{"formula": "AgScZrTiTe6(0001) slab", "sg": "P312, #149", "xc": "the study of adsorption in HSE06+D4 (starting from r2SCAN's structures)", "adsorption energy ΔE_H calculated with HSE06+D4 [eV]": 1.03, "adsorption energy E_ads of CO calculated using HSE06 with the D4 dispersion correction [eV]": -0.71, "hydrogen adsorption energy minus CO adsorption energy from HSE06 with the D4 dispersion correction [eV]": 1.73}
{"formula": "SrAsS3", "sg": "P21/c", "xc": "r2SCAN+rVV10 shifted to the HSE06 gap", "photon energy hν at the 1 per micron onset of direct absorption [eV]": 3.36, "calculated absorption onset relative to the band gap [eV]": 0.17, "photon energy hν at the 10 per micron onset of direct absorption [eV]": 3.50, "α_dir(589 nm) [per μm]": 0.00, "ideal solar cell efficiency for a 0.5 μm thick absorber with direct absorption only [%]": 1.9}
{"formula": "LaV(PO4)2", "sg": "C2, #5", "xc": "r2SCAN+U", "La 5d electron count per atom (filled states)": 1.0, "VBM-referenced center of mass of the occupied La 5d partial DOS [eV]": -4.97, "La 4f electron count per atom (filled states)": 0.2, "VBM-referenced center of mass of the occupied La 4f partial DOS [eV]": -3.77, "V 3d electron count per atom (filled states)": 3.1, "VBM-referenced center of mass of the occupied V 3d partial DOS [eV]": -2.26}
{"formula": "HfSnSi2O7", "sg": "C2", "case": "Al on Hf's site", "xc": "r2SCAN with HSE06 band edges", "number of unpaired electrons per defect of charge +1": 0.00, "number of unpaired electrons per defect of charge 0": 1, "number of unpaired electrons per defect of charge -1": 0.00}
{"formula": "Bi2CuScS5", "sg": "Cmc21, #36", "xc": "r2SCAN shifted to the HSE06 gap", "refractive index for 589 nm light polarised parallel to the a-axis": 3.51, "index of refraction along b at a wavelength of 589 nm": 3.38, "index of refraction along c at a wavelength of 589 nm": 3.45}
{"formula": "Rb2HgO2", "sg": "I4/mmm", "xc": "r²SCAN", "highest LO frequency of the IR-active modes [cm⁻¹]": 689}
{"formula": "BaCu2(TeO3)2Cl2", "sg": "P21, #4", "xc": "r²SCAN", "density of states effective mass for electrons [m_e]": 3.1, "effective density of states in the conduction band at room temperature [per cm³]": 1.4e+20, "energy separation to the next conduction band of the same spin [eV]": 0.09, "separation between the spin-up and spin-down conduction band minima [eV]": 0.28, "hole effective mass [m_e]": 9.9, "hole density-of-states effective mass [m_e]": 5.3}
{"formula": "Li3Ce2NpSe6", "sg": "C2/m, #12", "xc": "HSE", "calculated minimum vertical gap between the valence and conduction bands [eV]": 2.06}
{"formula": "CdI2-type silicon(IV) sulfide", "xc": "HSE06+BSE", "ground-state direct-exciton binding energy [eV]": 0.341}
{"formula": "Rb3Li2PuBr9", "sg": "P-3m1", "xc": "r2SCAN+rVV10 shifted to the HSE06 gap", "calculated absorption onset relative to the band gap [eV]": 0.46, "photon energy hν at the 10 per micron onset of direct absorption [eV]": 4.30, "α_dir(589 nm) [per μm]": 2.9, "ideal solar cell efficiency for a 0.5 μm thick absorber with direct absorption only [%]": 21.1}
{"formula": "Mg5In4", "sg": "I4/mmm, #139", "xc": "r²SCAN", "CIELAB lightness L*": 95, "a* value": 0.00, "CIELAB b* (+ yellow, − blue)": -1, "chroma in the CIE L*a*b* colour space": 1}
{"formula": "NaSrZnBi", "sg": "F-43m, #216", "xc": "r²SCAN", "formation enthalpy [eV per atom]": -0.49}